Calculated properties

| Crystal | Space group | Functional | Result |
|---|---|---|---|
| Cd5S3SeTe | Imm2 | MACE-MPA-0 (machine-learned potential) | unit cell volume (20 atoms) 578.5 Å³ |
| rutile titanium dioxide | P4$_2$/mnm | rigid-ion Morse (force field) | unit cell volume 62.80 Å³; number of formula units Z 2 |
| CdPd$_3$ | P6$_3$/mmc | OFR2 | unit cell volume (Z = 2) 125.1 Å³ |
| rutile magnesium fluoride | P4$_2$/mnm | optB88-vdW | unit cell volume 67.80 Å³; number of formula units Z 2 |
| W$_3$Ta | Imma | DFT-r2SCAN | unit cell volume (16 atoms) 261.4 Å³ |
| Cs$_4$Pt$_3$O$_9$Te$_2$ | P31m | r²SCAN+rVV10 | unit cell volume 354.4 Å³; number of atoms in the cell 18; volume per atom 19.69 Å³ |
| Pt2RhPa3P3 | P-6m2 | DFT-r2SCAN | unit cell volume 168.1 Å³; number of formula units Z 1; volume per atom 18.68 Å³ |
| CoSr$_3$NaO$_6$ | R$\bar{3}$c | r²SCAN+U | unit cell volume (hexagonal axes) 883.7 Å³; number of atoms in the cell 66 |
| IrTiO$_4$ | Pmn2$_1$ | DFT-PBEsol | unit cell volume 125.7 Å³; number of formula units Z 2 |
| BaSrNi2O6 | P-6m2 | r²SCAN+U+rVV10 | unit cell volume (10 atoms) 123.9 Å³ |
| ordered MoS$_{0.75}$Se$_{0.75}$Te$_{0.5}$ | Pm | PBE+D3(BJ) | unit cell volume 236.8 Å³; number of atoms in the cell 12 |
| AuAg$_2$Hf | I4/mmm | DFT-r2SCAN | unit cell volume (Z = 2) 143.5 Å³ |
| GdAg3Si2 | P6/mmm | MACE-MPA-0 (machine-learned potential) | unit cell volume (6 atoms) 116.2 Å³; volume per atom 19.36 Å³ |
| CaKAsO$_4$ | R$\bar{3}$ | r²SCAN+rVV10 | unit cell volume (hexagonal axes, 42 atoms) 730.4 Å³ |
| BaFe2TiO6 | R3 | DFT-PBEsol | unit cell volume (hexagonal axes) 344.9 Å³; number of formula units Z 3; volume per atom 11.50 Å³ |
| Ir$_2$NaAs$_2$ | I4/mmm | r²SCAN+rVV10 | unit cell volume 194.0 Å³; number of atoms in the cell 10 |